Calculated properties

At the r2SCAN level, Co2Sn3Pb (Fmm2) (at 8 GPa) shows a longest Pb–neighbour distance in the first coordination sphere of 3.378 angstrom and a volumetric change of -6.241 %.
At the r2SCAN level, Zr3CoNiCuAl3 (P-6) shows a modulus of elasticity in shear of 77.1 GPa, a tensile modulus of 195 GPa, a Poisson's ratio of 0.27, a density of 6.18 g/cm3, a B of 139 GPa and a universal anisotropy index (5G_V/G_R + K_V/K_R − 6) of 1.0.
At the r2SCAN+rVV10 level, the 121Sb Mössbauer effect in BiNa₂Rb₄Sb (P6̄m2) shows a Sb IS vs. InSb of 0.98 mm/s, an eQV_zz(Sb) of 0.58 mm/s, an EFG tensor eigenvalue V_zz for Sb of -1.32 ×10²¹ V/m² and an electric field gradient asymmetry η at the antimony nucleus of 0.00.
According to r2SCAN+rVV10, C₁₂H₁₃N₃O₄ (Cc) has a per-atom electron population of the occupied N(2p) states of 2.9 and a barycentre of the filled part of the N 2p band referenced to the valence band edge E_v of -6.72 eV.
At the r2SCAN+rVV10 level, Se₂Si (P2₁/c) shows a one-dimensional rms displacement of Si atoms at 0 K of 0.051 angstrom and a one-dimensional rms displacement of Se atoms at 0 K of 0.049 angstrom.
At the r2SCAN level, a (011̄2) slab of AlCa₂Pd₃ (R3̄m) (top layer Ca, then 2 Pd) shows a work function of 2.74 eV.
According to r2SCAN, F₄InPb (P1̄) has an EFG tensor eigenvalue V_zz for Pb of -17.7 ×10²¹ V/m² and an electric field gradient asymmetry η at the lead nucleus of 0.27.
According to PBEsol, AlLiO₆Sn₂ (R3) has a K_0 of 142 GPa.
According to r2SCAN, α-Fe₂O₃ has a mean Fe spin moment together with the spin it induces in its surroundings of 4.6 μB.
At the r2SCAN level, BPt₂Rh (Cm) shows an EFG tensor eigenvalue V_zz for Rh of 2.79 ×10²¹ V/m², an EFG tensor eigenvalue V_zz for B of 0.45 ×10²¹ V/m², an electric field gradient asymmetry η at the boron nucleus of 0.51, a size of the B NMR quadrupolar coupling C_Q of 0.444 MHz and a highest B NQR frequency of 0.232 MHz.
At the r2SCAN+rVV10 level, Na2CeUTe4 (P2/m) shows an electron effective mass m_e* at 18° from a of 3.0 m0, an electron effective mass along b of 3.4 m0 and an electron effective mass m_e* at 18° from the (001) normal of 4.4 m0.
According to r2SCAN+U+rVV10, Cl₈In₂Mn₃ (R3̄m) has a net magnetic moment μ of 0.00 μB per atom.
According to HSE06, Mg incorporated on the Hf site in Al₂₅Hf₁₂.₅O₆₂.₅ glass (at.%) (remark: this method missed its lab check; a learned potential made the glass) has a σ[ε_vert(-1→-2) − E_VBM] over sites of 0.37 eV.
According to PBEsol, Co₂MgTa (Fm3̄m) has an electronic DOS in a window of about ±0.2 eV centered on the Fermi energy of 0.596 states/eV per atom, a Fermi velocity averaged over the Fermi surface of 3.189 10⁵ m/s, a spin polarisation in the vicinity of the Fermi level of 44.81 %, a Voigt–Reuss–Hill shear modulus of 84.69 GPa, a Hill-averaged Young's modulus of 219.8 GPa and a C11 of 268.6 GPa.
According to vdW-DF3-opt1, a nanosheet of Ag₂Se₄W (I4̄2m) (1 layer) (remark: doubtful: it includes the strain energy of another functional's geometry) has a ΔH_f of -0.06 eV per atom.
At the r2SCAN level, AlCrIn₂S₆ (C2/c) shows an Al–S nearest-neighbor distance of 2.39 angstrom, a Cr–S nearest-neighbor distance of 2.40 angstrom and an In–S nearest-neighbor distance of 2.43 angstrom.
According to r2SCAN, AgSc₂Zr (Imm2) has a per-atom electron population of the occupied Sc(3d) states of 1.8, an occupied Sc 3d band centre relative to E_F of -1.19 eV, a per-atom electron population of the occupied Zr(4d) states of 3.3, an occupied Zr 4d band centre relative to E_F of -1.20 eV, a per-atom electron population of the occupied Ag(4d) states of 9.7 and an occupied Ag 4d band centre relative to E_F of -5.37 eV.
At the r2SCAN+rVV10 level, orthorhombic AlGaN₂ (100) [wurtzite (11-20)] on orthorhombic InGaN₂ (010) [wurtzite (10-10)] shows a work of separation of 2.05 J/m2, a shortest interatomic distance across the interface of 1.55 angstrom and an interface dipole of -0.271 eV.
According to r2SCAN+rVV10, Na2Mn2S3 (C2/c) has a net magnetic moment μ of 0.00 μB per atom.
At the MACE-MPA-0 (machine-learned potential) level, CoPtSn (C2/m) shows a ΔH_f of -0.13 eV per atom.
According to r2SCAN, Au₂La₆Ni (P2₁/c) has a ΔH_f of -0.45 eV per atom.
According to HSE06, Fe₃O₁₆V₅ (P2) has a calculated smallest direct gap of 1.07 eV.
At the r2SCAN level, CSb₂Sc₆ (Fm3̄m) shows a DOS(E_F) (with SOC) of 0.54 per eV per atom.
According to r2SCAN, Ir₂K₃O₆ (R3̄) has an energy above the hull (EAH) of 0.0 meV/atom, a cohesion energy of 4.36 eV per atom, a density of 5.55 g/cm3 and a SOC-corrected formation energy of -1.299 eV per atom.